formula, symmetry, case, method, result, experiment
TiRh, P4/mmm, "(001) surface, ending in half a plane of Rh over Ti", r²SCAN, specific surface energy 2.4 J m⁻², -
InGaAl2Sb4, "P3m1, trigonal", -, HISS, computed minimum direct band gap 0.831 eV, -
MgMnSe2, P-4m2, -, r2SCAN+rVV10, VB1–VB2 splitting in the spin channel of the VBM 0.00 eV, -
Li2NpSnBr8, "P-1, triclinic", -, r2SCAN+rVV10, hull distance 62 meV/atom; cohesion energy 3.39 eV per atom; density 4.51 g/cm^3; E_form (SOC) -1.428 eV per atom, -
SeO2, P42/mbc, -, r²SCAN, ΔE_f -0.7 eV per atom, formation enthalpy -225 kJ/mol (298 K)
C14H10Cl4FeO2S7, "P-1, triclinic", -, r2SCAN+D3(BJ), largest local spin magnetic moment μ_spin 3.875 Bohr magnetons, -
Sr2InGeS5, Cmc21, -, HSE, computed band gap 0.0 eV, -
W3NbS6Te2, "Imm2, orthorhombic", using the W3VS6Te2 cell parameters, r2SCAN+D3(BJ), average nearest-neighbour interatomic distance 2.453 Å; average nearest-neighbor distance at the 6-coordinate Nb site 2.446 Å, -